Computed values

Compound; Space group; Theory; Result
Ta6C5; C2/m, monoclinic; DFT (PBEsol); "unit cell volume 259.5 Å³; number of atoms in the cell 22"
RuIn2O5; P-3c1, trigonal; DFT (r2SCAN); "unit-cell volume 556.3 Å³; number of atoms in the cell 48"
BiNa2Cs; Pmmn, orthorhombic; DFT (PBEsol); "volume of the conventional unit cell 319.3 Å³; number of formula units Z 2; volume per atom 39.91 Å³"
Ni2CeSiGe; I4mm, tetragonal; DFT (PBE); "unit cell volume 161.6 Å³; number of atoms in the cell 10"
C14H12O5S; P-1, triclinic; r2SCAN+rVV10; "volume of the unit cell 630.4 Å³; number of formula units Z 2"
T′-CuPr2O4; I4/mmm, tetragonal; DFT (PBE); conventional cell volume (14 atoms) 188.0 Å³
SnLi2F6; P-31m, trigonal; DFT (LDA); volume of the unit cell (9 atoms) 91.75 Å³
Ac2O2Se; Amm2, orthorhombic; DFT (PBE); "unit-cell volume 245.8 Å³; number of formula units Z 2"
Zn2HgBeMg2Te6; C2, monoclinic; DFT (r2SCAN); "volume of the conventional unit cell 723.7 Å³; number of atoms in the cell 24"
Na2SO4; Pnma; DFT (r2SCAN); "cell volume V 345.0 Å³; number of atoms in the cell 28"
AlFeCs2O4; Pmn2_1, orthorhombic; DFT (PBE); conventional cell volume (16 atoms) 295.2 Å³
LiCd2Ge; F-43m, cubic; PET-OMAD-S (machine-learned potential); "volume of the conventional unit cell 305.4 Å³; number of atoms in the cell 16"
TiCrNa2O4; C2/m, monoclinic; r2SCAN+U; "cell volume V 169.4 Å³; number of formula units Z 2"
AlTi6SiC4; P-6m2, hexagonal; DFT (LDA); volume of the unit cell (12 atoms) 141.7 Å³
MoSe3; Imma, orthorhombic; DFT (PBEsol); "unit cell volume 353.3 Å³; number of atoms in the cell 16"
ZnBa2O2Te; P4/mbm, tetragonal; DFT (r2SCAN); "unit-cell volume 277.4 Å³; number of formula units Z 2"
Hg2Zn3MgTe6; C2, monoclinic; PET-OMAD-S (machine-learned potential); unit cell volume (24 atoms) 742.5 Å³
Al4SbP3; P-43m, cubic; PET-MAD-S 1.6+D3(BJ) (machine-learned potential); "volume of the unit cell 178.0 Å³; number of formula units Z 1"
Ga5AlN6; P3m1; PET-MAD-S 1.6 (machine-learned potential); "conventional cell volume (12 atoms) 134.6 Å³; volume per atom 11.21 Å³"
BAl2N2As; P3m1; DFT (PBEsol); unit-cell volume (Z = 2) 140.3 Å³
In6As5P; Cm, monoclinic; GFN1-xTB (tight binding); "conventional cell volume 667.7 Å³; number of formula units Z 2"
Sc5Ga3N8; Immm; PET-OMAD-S (machine-learned potential); "unit cell volume (32 atoms) 339.2 Å³; volume per atom 10.60 Å³"
KAsO2; Pbcm, orthorhombic; r2SCAN+rVV10; unit cell volume (Z = 4) 277.4 Å³
Sn3La4; I-43d, cubic; hybrid DFT (HSE06); unit-cell volume (Z = 4) 950.3 Å³